First-principles data

1. Zn2LaCa2 (P4/mbm, tetragonal): DFT-r2SCAN colour CIELAB (L*) 83, colour CIELAB (a*) -3, colour CIELAB (b*) 9, colour CIELAB (C*) 10
2. alpha-MoB: HISS calculated band gap 0.0 eV; vs lab value: band gap = 0 eV (α, metallic, no gap)
3. CaCuF6 (P-1): DFT-r2SCAN volume 13 Å³ per atom
4. ordered ZnTe0.5Se0.5 (Cm, monoclinic): r2SCAN+rVV10 shear modulus 27.3 GPa, Young's modulus 70.9 GPa, Poisson ratio 0.30, density 5.57 g/cm³, hydrostatic bulk modulus 59.2 GPa, universal anisotropy index 0.79
5. Ge3TeSe2 (P21/m, monoclinic): GW (G0W0@HSE06) calculated least direct gap 1.12 eV, quasiparticle weight at valence top 0.78, quasiparticle weight at conduction bottom 0.79, calculated band gap with spin-orbit coupling 0.58 eV, calculated least direct gap with spin-orbit coupling 1.09 eV
6. glassy 61.3ZrO2·22.7Bi2O3·16TiO2: r2SCAN+rVV10 (remark: a learned potential made the glass) harmonic heat capacity (100 K) 0.157 J/(g K), harmonic heat capacity (150 K) 0.229 J/(g K), harmonic heat capacity (200 K) 0.283 J/(g K), harmonic heat capacity (250 K) 0.322 J/(g K), harmonic heat capacity (300 K) 0.349 J/(g K), harmonic heat capacity (400 K) 0.384 J/(g K)
7. ordered Na0.5Li0.5CoO2 (R-3m, rhombohedral), superlattice, 1/1 stacking: DFT-r2SCAN volume 9 Å³ per atom
8. CdBaP2O7 (P-1, triclinic): DFT-r2SCAN elastic constant (C24) -3.3 GPa, elastic constant (C25) 8.5 GPa, elastic constant (C26) -4.7 GPa, elastic constant (C34) -4.8 GPa, elastic constant (C35) -12.8 GPa, elastic constant (C36) -5.2 GPa
9. V2AlO4 (Imma, orthorhombic): r2SCAN+U bulk modulus 199 GPa
10. Fe5Si (10-10) (P-3m1, trigonal), outermost layer 2 Fe, subsurface FeSi: DFT-r2SCAN moment within spheres of topmost atoms (Fe) 2.87 μB
11. Cu4Tl3NaTe2O12 (C2/m, monoclinic): r2SCAN+U quadrupole coupling size (Cu) 76.9 MHz, highest NQR line (Cu) 38.7 MHz, field gradient Vzz (Te) -4.44 ×10²¹ V/m², field gradient's asymmetry (Te) 0.58
12. Fr3LuF6 (I4/m): DFT-r2SCAN electron density of states mass 0.40 m_e, effective density of conduction states at 300 K 6.4e+18 per cm³, distance to the next conduction band 1.63 eV, hole mass 20 m_e, hole density of states mass 44 m_e, effective density of valence states at 300 K 7.4e+21 per cm³
13. cubic Y2O3, Y_i, defect formation energy minimized over growth conditions: r2SCAN with HSE06 band edges formation energy with Fermi level at valence band top (charge +3) -8.62 eV
14. SnZnSb2 (I-42d, tetragonal): DFT-r2SCAN cohesive energy 2.57 eV per atom
15. PdYAsO (P4/nmm, tetragonal): DFT-r2SCAN mean Bader basin volume (Y) 13.8 Å³, mean Bader basin volume (Pd) 18.1 Å³, mean Bader basin volume (As) 21.9 Å³, mean Bader basin volume (O) 13.3 Å³
16. Ba3Ho2Cu2PtO10 (C2/m), at 300 K: DFT-r2SCAN cubic forces at classical thermal displacements percent of harmonic 16, four phonon percent of heat carrying phonons scattering 6, tunnelling percent of conductivity 8
17. Na4PbSi2Se6 (C2): r2SCAN+rVV10 mean Bader basin volume (Na) 9.7 Å³, mean Bader basin volume (Pb) 26.2 Å³, mean Bader basin volume (Si) 10.8 Å³, mean Bader basin volume (Se) 39.1 Å³
18. RuAgF6 (P-31c, trigonal): DFT-r2SCAN energy above hull 0.0 meV/atom, cohesive energy 3.65 eV/atom, density 4.56 g/cm³
19. VNiB (F-43m): DFT-r2SCAN shear modulus 57 GPa, Young's modulus 159 GPa
20. FeMgCa3NaSi4O14 (P1, triclinic): DFT-r2SCAN (remark: the magnetic order is undecided) magnetic moment 0.2 μB per atom
21. NiTi2P (P21/m, monoclinic): DFT-r2SCAN unscreened plasma energy of free electrons 2.87 eV, least unscreened plasma energy over polarisations 1.91 eV, lowest plasmon 18.89 eV, sunlight absorbed by an opaque piece 45 %, daylight through a 10 nm film 23 %, width of hyperbolic range 0.00 eV
22. 4H-SiC (P63mc), Be on C's site, site 2a at 0 0 0.19, in the growth that favours it most: r2SCAN with HSE06 band edges (remark: further charges may be stable) formation energy with Fermi level in mid gap 5.36 eV
23. Cu3Ba (P63/mmc, hexagonal): DFT-r2SCAN resistivity times mean free path along worst axis 36.8 ×10⁻¹⁶ Ω m²
24. SnF4 (I41/a, tetragonal): DFT-r2SCAN nearest neighbours (Sn–F) 2.02 Å